First-principles data

Compound & Symmetry & System & Functional & Result \\
\hline
hafnium zirconium vanadium sulfide (HfZrVS6) & Cm & antiferromagnetic order between adjacent (001) planes & r2SCAN+D3(BJ) & largest single-site spin moment (m_max) 1.083 μ_B; ΔE with respect to the FM-initialized state 1.99 meV per V atom \\
Ag2CrS2F & P-3m1 & moments at tetrahedral angles & DFT-HSE06 & largest single-site spin moment (m_max) 2.976 μ_B; ΔE relative to the FM-initialised state 35.35 meV per Cr atom \\
gadolinium aluminum hydride (GdAlH6) & R-3m & fixed PrAlH6 cell & DFT-PBEsol & largest single-site spin moment (m_max) 6.767 μ_B \\
Rb2NiPbO4 & P2/m & - & DFT-r2SCAN & largest single-site spin moment (m_max) 1.678 μ_B \\